formula; symmetry; theory; result
Ta2OCl8; C2/m; r2SCAN+rVV10; "E_above_hull 75 meV per atom; E_coh 4.50 eV per atom; mass density 3.34 g/cm^3; formation energy with SOC -1.772 eV per atom"
C12H14CaN2O8; C2/m, no. 12; r2SCAN+rVV10; "E_above_hull 130 meV per atom; E_coh 5.02 eV per atom; mass density 1.69 g/cm^3"
Ca2MnAsO6; P21/m; r2SCAN+U; "E_above_hull 95 meV per atom; mass density 4.71 g/cm^3"
KBaRhH6 (potassium barium rhodium hydride); F-43m, no. 216; r2SCAN; "E_above_hull 0.0 meV per atom; E_coh 3.07 eV per atom; mass density 3.69 g/cm^3"